First-principles data

r²SCAN run on LiFePO4 (space group Cmcm), Cr substituting for Fe, 1 in 4 finished: total spin moment per cell = 16 Bohr magnetons, maximum site-projected spin moment = 3.561 Bohr magnetons
r²SCAN run on Rh5 V1 Zn4 (space group No. 123) finished: μ0M = 0.073 T, spin polarization at the Fermi level = 27 %
r2SCAN with HSE06 band edges run on spinel MgSc2S4, native Sc interstitial (Sc_i), growth conditions giving the lowest defect formation energy (remark: further charges may be stable) finished: defect formation energy E^f for a mid-gap Fermi level = -0.26 eV
GGA-PBEsol run on Ba1 Bi1 Cd1 P1 Sr1 (space group No. 36), (110) slab, 13.3 Å slab finished: surface energy per unit area = 0.72 J/m^2
r²SCAN run on I6 Mo1 O18 Rb2 (space group No. 148) finished: modulus of the Mo atomic spin moment with SO coupling = 1.01 Bohr magnetons
r2SCAN+rVV10 run on Br6 Cs2 Li2 Sn1 (space group No. 12) finished: calculated bandgap = 3.21 eV
r2SCAN+U run on F9 Ir2 Ni1 (space group No. 150) finished: DOS(EF) = 0.28 per eV per atom
r2SCAN+rVV10 with HSE06 band edges run on ordered Mg0.2Cd0.8S (space group No. 160) finished: Fermi-level limit for hole doping measured upward from the top of the valence band = 0.02 eV, n-type pinning energy below the conduction band minimum = -0.67 eV